We ran r2SCAN+DMFT at 600 K, paramagnetic on MgNiGe2O6 [No. 15] and found that its maximum instantaneous local moment along a single axis (DMFT) is 1.91 Bohr magnetons, its largest long-lived local moment along one axis in paramagnetic DMFT is 1.88 Bohr magnetons and its DMFT band gap in the paramagnetic phase is 4.0 eV.